Simulation summary

## HfTiP [#189]
DFT (r2SCAN) results
volume: 16.0 Å³/atom

## Ca2IrCuAl4 [#38]
DFT (r2SCAN) results
11 component of the elastic stiffness tensor in Voigt notation: 133 GPa
12 component of the elastic stiffness tensor in Voigt notation: 60.2 GPa
13 component of the elastic stiffness tensor in Voigt notation: 25.9 GPa
22 component of the elastic stiffness tensor in Voigt notation: 157 GPa
23 component of the elastic stiffness tensor in Voigt notation: 29.8 GPa
33 component of the elastic stiffness tensor in Voigt notation: 84.2 GPa

## K2EuNb6F18 [#148]
DFT (r2SCAN) results
net magnetization: 0.20 T

## CrZr15O32 [P1]
DFT (r2SCAN) results
rigidity modulus: 111 GPa
Young modulus: 286 GPa

## UNI [#129]
DFT (LDA) results
largest on-site spin moment: 1.746 μ_B

## CuMgO2 [#141]
r2SCAN shifted to the HSE06 gap results
zero-frequency electronic refractive index: 1.96
high-frequency dielectric constant: 3.84
real part of the complex refractive index at 589 nm: 2.02
long-wavelength birefringence: 0.199
double refraction for 589 nm light: 0.233
Abbe no.: 22

## Au2CdHfSe2Te2 [#42]
BEEF-vdW results
formation enthalpy: -0.35 eV/atom

## Sr3Al4Sn2 [P-62m]
DFT (r2SCAN) results
volume: 26.6 Å³/atom

## ScRhPtSn [#119]
DFT (LDA) results
volume: 16.2 Å³/atom

## LiPd(10-10) (P-6m2) deposited on PdCu3(100) (Pm-3m)
r2SCAN+rVV10 results
shortest film–substrate distance: 2.39 angstrom

## Cu7Ag [#47]
DFT (r2SCAN) results
copper 3d density of states at the Fermi energy per eV per copper atom: 0.095
silver 4d density of states at the Fermi energy per eV per silver atom: 0.052

## Cs2IrOCl5 [#63]
r2SCAN+rVV10 results
11 component of the elastic stiffness tensor in Voigt notation: 37.4 GPa
12 component of the elastic stiffness tensor in Voigt notation: 12.7 GPa
13 component of the elastic stiffness tensor in Voigt notation: 15.8 GPa
22 component of the elastic stiffness tensor in Voigt notation: 26.0 GPa
23 component of the elastic stiffness tensor in Voigt notation: 14.1 GPa
33 component of the elastic stiffness tensor in Voigt notation: 27.4 GPa

## SnTe [P3m1]
RPA@r2SCAN results
formation enthalpy: -0.20 eV/atom
experiment: SnTe (Fm-3m): formation enthalpy -59.4 kJ/mol

## La2Sn1.8Zr0.2O7 [Fd-3m], random alloy
DFT (r2SCAN) results
formation enthalpy: -2.91 eV/atom

## C14H14N12O6Zn [P-1], N vacancy, site 2i at 0.0 0.1 0.24, in equilibrium with the phases into which the crystal would decompose
r2SCAN+rVV10 with HSE06 band edges results
remark: further charges may be stable
formation energy at the VBM for charge state +1: 2.29 eV
formation energy at the VBM for charge state 0: 1.36 eV
formation energy at the VBM for charge state -1: 4.17 eV

## Mg3AsP [#11]
r2SCAN+rVV10 results
V_zz(As): 1.66 ×10²¹ V/m²
asymmetry parameter of the electric field gradient at As: 0.50
magnitude of C_Q(As): 12.5 MHz
highest NQR transition frequency for As: 6.48 MHz
V_zz(P): 0.88 ×10²¹ V/m²
asymmetry parameter of the electric field gradient at P: 0.78

## CN [#58]
TASK results
theoretical min. direct gap: 5.137 eV

## PbAc3Ga5O14 [#150]
DFT (r2SCAN) results
highest lattice vibrational frequency: 747 cm-1
mean phonon frequency: 329 cm-1
Debye characteristic temperature from the first moment of the phonon spectrum: 631 K
maximum phonon gap width Δω_max: 28 cm-1
ZPE: 61.2 meV/atom
c_v at 298 K: 0.308 kJ/(kg K)

## BaTh2S5 [#14]
r2SCAN+rVV10 results
rigidity modulus: 37 GPa
Young modulus: 95 GPa

## Fr2PdH4 [I4/mmm]
DFT (r2SCAN) results
volume: 26.1 Å³/atom

## Nb2SiC [#194]
DFT (r2SCAN) results
volume: 13.9 Å³/atom

## RbNa2TmF6 [#146], F self-interstitial
r2SCAN with HSE06 band edges results
FWHM at 300 K of the luminescence from electron capture by a centre of charge 0: 0.97 eV

## Ca3Rh3Zn [#63]
DFT (r2SCAN) results
44 component of the elastic stiffness tensor in Voigt notation: 34.3 GPa
55 component of the elastic stiffness tensor in Voigt notation: 34.8 GPa
66 component of the elastic stiffness tensor in Voigt notation: 33.0 GPa

## SrCaPt2Ge6 [Amm2], on the lattice of BaSrPt2Ge6
DFT (PBEsol) results
softest optical mode frequency at q = 0 (negative if unstable): 72.56 cm-1

## RuGaCl6 [R-3], -3% biaxial strain in the (0001) plane
DFT (r2SCAN) results
theoretical band gap: 0.22 eV

## Nd3ScO6 [#148]
DFT (r2SCAN) results
in-plane (ab) electron effective mass: 1.4 mₑ
c-axis electron effective mass: 1.2 mₑ

## KZr(HPO4)(PO4) [#13]
hybrid DFT (HSE06) results
theoretical smallest valence-to-conduction band separation at the same k-point: 6.19 eV
bandgap calculated with spin–orbit coupling (SOC): 6.18 eV

## SnPbSeTe [#26]
rVV10 results
volume: 32.3 Å³/atom

## CaFe2Ga9 [P6/mmm]
DFT (r2SCAN) results
avg. spin mag. moment per Fe (own + induced): 0.84 μ_B

## KCuPO4·H2O [#14]
r2SCAN+U results
3p orbital population per P atom (occupied states): 1.1
P 3p-band center vs. VBM (occupied states): -5.06 eV
2p orbital population per O atom (occupied states): 5.1
O 2p-band center vs. VBM (occupied states): -2.95 eV

## CaIrGe3 [#107]
DFT (r2SCAN) results
width of the photon-energy range with hyperbolic dispersion: 0.00 eV
average imaginary part of the interband relative permittivity (800–2500 nm): 39

## Li2AlRhO4 [#10]
DFT (LDA) results
volume: 8.5 Å³/atom